r2SCAN predicts that ZnInGaSeS3 (P1) (remark: signs depend on the cell's orientation) has a second-harmonic coefficient (d14) of -20.4 pm/V, a second-harmonic coefficient (d31) of 4.02 pm/V, a second-harmonic coefficient (d32) of -3.44 pm/V, a second-harmonic coefficient (d23) of -2.25 pm/V, a second-harmonic coefficient (d22) of -1.81 pm/V and a second-harmonic coefficient (d33) of -1.34 pm/V.

r2SCAN gives RbOH·H2O (Cmc21) (remark: signs depend on the cell's orientation) a second-harmonic coefficient (d33) of 0.56 pm/V, a second-harmonic coefficient (d32) of 0.30 pm/V and a second-harmonic coefficient (d31) of 0.29 pm/V.

r2SCAN predicts that SrLa5F17 (P1, No. 1) (remark: signs depend on the cell's orientation) has a second-harmonic coefficient (d22) of 0.01 pm/V, a second-harmonic coefficient (d14) of 0.01 pm/V, a second-harmonic coefficient (d11) of 0.01 pm/V and a second-harmonic coefficient (d16) of 0.00 pm/V.

r2SCAN predicts that SrAu2GeS4 (I222, No. 23) (remark: signs depend on the cell's orientation) has a second-harmonic coefficient (d14) of -11.4 pm/V.

r2SCAN predicts that Cd4TeSeS2 (I-42m) (remark: signs depend on the cell's orientation) has a second-harmonic coefficient (d14) of 26.2 pm/V.

r2SCAN predicts that Sr2Si5N8 (Pmn21) (remark: signs depend on the cell's orientation) has a second-harmonic coefficient (d31) of -1.76 pm/V, a second-harmonic coefficient (d32) of -0.91 pm/V and a second-harmonic coefficient (d33) of 0.07 pm/V.

r2SCAN gives SrCl2·6H2O (P321, No. 150) (remark: signs depend on the cell's orientation) a second-harmonic coefficient (d11) of 0.25 pm/V.

r2SCAN predicts that LaAlWO6 (P312, No. 149) (remark: signs depend on the cell's orientation) has a second-harmonic coefficient (d22) of -4.11 pm/V.

r2SCAN predicts that YWN3 (R3c) (remark: signs depend on the cell's orientation) has a second-harmonic coefficient (d33) of -82.5 pm/V, a second-harmonic coefficient (d31) of -25.2 pm/V and a second-harmonic coefficient (d22) of -2.44 pm/V.